We ran r2SCAN, harmonic, at constant volume on α-ZnP2O6 and found that its constant-volume heat capacity at 298 K (r2SCAN, harmonic approximation) is 142.2 J/(mol K).
When PtIrTe3 in R-3m is calculated with r2SCAN+rVV10, harmonic, at constant volume, the constant-volume heat capacity at 298 K (r2SCAN, harmonic approximation) is 120.5 J/(mol K).
When NaLiSrMgF6 in P21 is calculated with r2SCAN, harmonic, at constant volume, the constant-volume heat capacity at 298 K (r2SCAN, harmonic approximation) is 214 J/(mol K).
When In3Zr4SnTe4 in P-42m is calculated with r2SCAN, harmonic, at constant volume, the constant-volume heat capacity at 298 K (r2SCAN, harmonic approximation) is 289 J/(mol K).
When Sr3Al2O6 in I4/mmm is calculated with r2SCAN, harmonic, at constant volume, the constant-volume heat capacity at 298 K (r2SCAN, harmonic approximation) is 213 J/(mol K). Experiment gives Sr3Al2O6 (Pa-3) a heat capacity of 209.15 J/(mol K) (298 K).
We ran r2SCAN, harmonic, at constant volume on Zn4InGaO7 in P63/mmc and found that its constant-volume heat capacity at 298 K (r2SCAN, harmonic approximation) is 255 J/(mol K).
When Sr2OTe in P4/nmm is calculated with r2SCAN+rVV10, harmonic, at constant volume, the constant-volume heat capacity at 298 K (r2SCAN, harmonic approximation) is 92.8 J/(mol K).
When KCu3As2 in C2/m is calculated with r2SCAN+rVV10, harmonic, at constant volume, the constant-volume heat capacity at 298 K (r2SCAN, harmonic approximation) is 143.4 J/(mol K).
When BiNi7S16 in R-3 is calculated with r2SCAN, harmonic, at constant volume, the constant-volume heat capacity at 298 K (r2SCAN, harmonic approximation) is 535 J/(mol K).
We ran r2SCAN, harmonic, at constant volume on Sc5Pt26Te10 in I4 and found that its constant-volume heat capacity at 298 K (r2SCAN, harmonic approximation) is 984 J/(mol K).
When LaTaN3 in P21/c is calculated with r2SCAN, harmonic, at constant volume, the constant-volume heat capacity at 298 K (r2SCAN, harmonic approximation) is 96.0 J/(mol K).
When Tb5ZnTe4 in I4/m is calculated with r2SCAN+rVV10, harmonic, at constant volume, the constant-volume heat capacity at 298 K (r2SCAN, harmonic approximation) is 243 J/(mol K).
We ran r2SCAN, harmonic, at constant volume on GaAsO4 in Pna21 and found that its constant-volume heat capacity at 298 K (r2SCAN, harmonic approximation) is 105.6 J/(mol K). Experimentally, GaAsO4 (P3121) has a heat capacity of 118.26 J/(mol K) (298 K).
We ran r2SCAN+rVV10, harmonic, at constant volume on TlPa3O8 in R-3m and found that its constant-volume heat capacity at 298 K (r2SCAN, harmonic approximation) is 245 J/(mol K).
When Ga2GeBr8 in C2/m is calculated with r2SCAN+rVV10, harmonic, at constant volume, the constant-volume heat capacity at 298 K (r2SCAN, harmonic approximation) is 264 J/(mol K).
When Hf2TiN3 in I4/mmm is calculated with r2SCAN, harmonic, at constant volume, the constant-volume heat capacity at 298 K (r2SCAN, harmonic approximation) is 116.4 J/(mol K).